Simulation summary

Compound  Space group  Case  Method  Remark  Result
amorphous Ga0.7Si0.3O1.65 on top of 4H-SiC  -  -  r²SCAN with hybrid band edges  a learned potential made the glass; this method failed a lab check: barrier for electrons  CBO (Ga0.7Si0.3O1.65 relative to 4H-SiC) -0.042 eV
V2MnSn5Si  C2  +2.4% biaxial strain in the (001) plane  PBEsol+DMFT  -  max. long-lived d moment (PM state) 3.066 Bohr magnetons; largest unscreened (instantaneous) d-shell local moment 3.309 Bohr magnetons
HgZn2Se3  Cc, no. 9  mercury vacancy defect (Vac_Hg)  r²SCAN+rVV10 with HSE06 band edges  -  charge-state transition level (2+/0) referenced to the VBM 0.17 eV; charge-state transition level (2+/0) under the CBM 1.26 eV; charge-state transition level (0/2−) referenced to the VBM 0.35 eV; charge-state transition level (0/2−) under the CBM 1.08 eV
Zr2Pd8Si  Immm, no. 71  -  DFT (r2SCAN)  -  4d orbital population per Zr atom (occupied states) 2.8; occupied Zr 4d band center relative to the Fermi level -2.96 eV; 4d orbital population per Pd atom (occupied states) 9.3; occupied Pd 4d band center relative to the Fermi level -3.34 eV; 3p orbital population per Si atom (occupied states) 2.8; occupied Si 3p band center relative to the Fermi level -4.16 eV
TiW2Al6  C222  -  PET-MAD-S 1.6 (machine-learned potential)  -  ΔEf -0.12 eV per atom
hafnium tribromide  P6_3/mcm, no. 193  -  r²SCAN+rVV10  -  DOS at the Fermi level (SOC included) 0.27 per eV per atom
AuInS  P2_1/c, no. 14  antisite indium on the gold sublattice (In_Au)  r²SCAN with HSE06 band edges  -  FWHM at 300 K of the luminescence from hole capture by a centre of charge +1 0.27 eV
Co2AlGe2  P-3m1  on the lattice of Co2AlSi2  DFT (PBEsol)  -  density of states within about 0.2 eV of the Fermi energy 0.321 states/eV per atom; direction-averaged Drude plasma frequency 4.413 eV; in-plane Drude plasma frequency 4.749 eV; Drude plasma energy ħω_p along the c axis 3.650 eV; direction-averaged ρλ 14.14 10⁻¹⁶ Ω m²; ρλ perpendicular to the c-axis 11.95 10⁻¹⁶ Ω m²
Rb2InBr3  C2/c  -  hybrid DFT (HSE06)  -  calculated direct band gap 3.74 eV; calculated fundamental gap including spin–orbit effects 3.67 eV
calcium hexafluoroarsenate  I-42d, no. 122  -  DFT (r2SCAN)  -  position of the strongest infrared absorption band 614 1/cm; infrared intensity IIR of the strongest IR-active phonon 869 km/mol; total intensity of the IR-active modes 3208 km/mol; highest polar longitudinal optical phonon frequency 773 1/cm
LiBaSbCl6  P312  -  r²SCAN+rVV10  -  calculated direct band gap 3.60 eV; calculated fundamental gap including spin–orbit effects 3.27 eV
Ca3WN3  P6_3/m, no. 176  -  DFT (r2SCAN)  -  local magnetic moment on Ca 0.05 Bohr magnetons; local magnetic moment on W 0.04 Bohr magnetons
Sc2VPt9  P4/mmm, no. 123  -  DFT (r2SCAN)  -  magnitude of e²qQ/h at the V site 3.93 MHz; highest pure quadrupole resonance frequency of vanadium 0.842 MHz
MgSi23  Pm-3n  -  DFT (r2SCAN)  -  ΔEf 0.12 eV per atom
Y4Ni2SnGe4  P-1, no. 2  -  DFT (PBEsol)  -  density of states within about 0.4 eV of the Fermi energy 0.483 states/eV per atom
CaGa2  P6_3/mmc, no. 194  electrons  r²SCAN with spin–orbit coupling  The undoped crystal's own electrons and holes change the coefficient by 10 μV/K or more up to 10²¹ per cm³ at 300 K, up to 10²¹ at 600 K and up to 10²¹ at 900 K, and the second set's often at heavier doping and lower temperature too. Those values hang on the overlap, and on giving electrons and holes the same relaxation time. r2SCAN can close a real gap. HSE06 gives these bands no gap  S (900 K, doping 1e+18 cm⁻³) -36 μV/K; S (900 K, doping 1e+19 cm⁻³) -37 μV/K; S (900 K, doping 1e+20 cm⁻³) -41 μV/K; S (900 K, doping 1e+21 cm⁻³) -59 μV/K
rhombohedral InSe(0001)/zinc-blende BeTe(111)A interface, fit 2  -  -  r²SCAN+rVV10 with HSE06 band edges  -  VBO (InSe relative to BeTe) -1.35 eV; CBO (InSe relative to BeTe) -2.61 eV
MoP5O15  P2_1/m, no. 11  -  hybrid DFT (HSE06)  -  calculated E_gap 1.03 eV
Na3LaAc2Te6  C2/m, no. 12  -  r²SCAN+rVV10  -  hole mass 21° off [10−1] 0.51 m₀; mh* (∥ b) 1.9 m₀; hole mass 21° off [101] 1.9 m₀
HfNbN2  P4/mmm  -  DFT (r2SCAN)  -  bulk elastic modulus 300 GPa
K3BiTa2O9  P-3m1, no. 164  -  DFT (r2SCAN)  -  E above hull 22 meV atom⁻¹; cohesive energy (E_coh) 5.45 eV per atom; crystal density 6.97 g/cm³; formation energy per atom including spin-orbit coupling -2.325 eV per atom
Y6Ga2Al  Pnma, no. 62  -  DFT (r2SCAN)  -  G-modulus 27 GPa; Young's modulus E 71 GPa
BaZn2V2O8  P-3  (10-11) surface, ending in O over Zn, from the bulk band edges  DFT (r2SCAN)  -  surface ionization energy 7.05 eV
Rb2LaMg3F12  R-3m, no. 166  -  DFT (r2SCAN)  -  saturation magnetic polarisation Js 0.044 T; spin polarisation at the Fermi level -100 %
Mg3Pd12Bi  P4/mmm, no. 123  -  DFT (r2SCAN)  -  Pd 4d partial density of states at the Fermi level per eV per Pd atom 0.76; Bi 6s partial density of states at the Fermi level per eV per Bi atom 0.019; Bi 6p partial density of states at the Fermi level per eV per Bi atom 0.25
beta-indium monoselenide  P6_3/mmc, no. 194  calculated at 600 K  r²SCAN+rVV10  -  phonon thermal conductivity along the a axis 5.0 W/mK; κph ∥ b 5.0 W/mK; lattice thermal conductivity along the c axis 0.79 W/mK
Pd5Se8  F-43m, no. 216  -  DFT (r2SCAN)  metallic, and in good metals electrons carry most of the heat  Pugh ratio (K/G) 4.43; compressional wave velocity 3.49 km s⁻¹; speed of sound (transverse waves) 1.45 km s⁻¹; average elastic wave velocity vm 1.64 km s⁻¹; θD 174 K; glass limit of κ_lat 0.45 W/mK
Sc2Pt2In  P4/mbm, no. 127  -  DFT (r2SCAN)  -  average QTAIM atomic volume of Sc 10.5 Å³; average QTAIM atomic volume of Pt 25.5 Å³; average QTAIM atomic volume of In 23.1 Å³
FeNiPt  Cmmm  neutral Fe vacancy  DFT (r2SCAN)  -  change in net magnetic moment per vacancy -3 Bohr magnetons
Ruddlesden–Popper La4Co3O10  P21/c  (10-1) surface, ending in half a plane of Co over O  DFT (r2SCAN)  -  shift of the outer Co atoms toward the vacuum, relative to the slab midplane -0.27 Å
RbF·H2O  Pnma  -  DFT (r2SCAN)  without LO-TO splitting  highest-frequency Γ mode without LO–TO splitting 3328 1/cm
Ba6IrIn2  P2_1/c, no. 14  -  DFT (r2SCAN)  metallic, and in good metals electrons carry most of the heat  Pugh ratio (K/G) 2.02; compressional wave velocity 2.26 km s⁻¹; speed of sound (transverse waves) 1.23 km s⁻¹; average elastic wave velocity vm 1.37 km s⁻¹; θD 113 K; glass limit of κ_lat 0.20 W/mK